Computed values

At the BEEF-vdW level, Ca2S3O3 (#5) shows a CBM effective mass of 0.62 m_e.
At the r²SCAN level, IrRhSr2N2 (#47) shows an electron occupation of the 4d subshell per rhodium atom of 8.0, a Rh 4d-band center vs. EF (occupied states) of -2.35 eV, an electron occupation of the 5d subshell per iridium atom of 7.7, an Ir 5d-band center vs. EF (occupied states) of -2.47 eV, an electron occupation of the 2p subshell per nitrogen atom of 4.2 and a N 2p-band center vs. EF (occupied states) of -4.47 eV.
According to r²SCAN+DMFT at 600 K with a fixed double counting, paramagnetic, Ru3Fe2Si (#164) (double counting: fixed, bands: r2scan, kelvin: 600) has an energy gap from paramagnetic DMFT of 0.0 eV, a max. long-lived local moment mz (DMFT, PM phase) of 2.48 μB and a maximum DMFT instantaneous local moment √⟨m_z²⟩ of 2.75 μB.
At the r²SCAN+U level, Cu2Na2Si4O11 (#2) shows an E_hull of 14 meV per atom and a density of 2.92 g/cc.
At the MS1 level, Al3Cr8B (#89) shows a DOS within ~0.4 eV of EF of 0.818 states/eV per atom.
According to GGA-PBEsol, KZr4N5 (R-3m) has a compression modulus of 172 GPa.
According to r²SCAN, akimotoite (MgSiO3) (R-3) has a ΔHf of -2.96 eV per atom. Experiment gives it a formation enthalpy of -1486.6 kJ/mol (ilmenite, 298.15 K).
According to r²SCAN, arsenopyrite FeAsS has a density of 6.34 g/cc, a formation energy ΔEcp relative to the most competing phases of 5 meV per atom and a cohesion energy of 3.86 eV per atom. Experiment gives FeAsS (P21/c) a density of 6.1 g/cm³ (arsenopyrite, specific gravity).
According to GGA-PBEsol, Al3FeLa3Si2 (#157) has a DOS within ~0.4 eV of EF of 0.596 states/eV per atom.
At the LDA level, AlAgMgCaS4 (#82) shows a mh* (harmonic average over directions) of 1.819 m_e.
According to r²SCAN+rVV10, C20H26CuN4O8 (#2) has an electron density-of-states effective mass of 14 m_e, an effective density of states in the conduction band at 300 K of 1.4e+21 cm⁻³, a splitting between the lowest CB and the next like-spin CB of 1.03 eV, an effective mass (holes) of 3.8 m_e, a m*_DOS,h of 4.6 m_e and a NV (300 K) of 2.5e+20 cm⁻³.
At the r²SCAN level, Al4Ir3MgLa2 (#115) shows a ħω_p of 3.67 eV, an rms Fermi velocity ⟨v_F²⟩^(1/2) of 3.67 ×10⁵ m/s, a ρ0λ product of 14.4 ×10⁻¹⁶ Ω m², a minimum plasma frequency of 2.07 eV, a maximum plasma energy ħω_p of 4.25 eV and a product of bulk resistivity and mean free path (ρ0λ) along the optimal axis of 11.1 ×10⁻¹⁶ Ω m².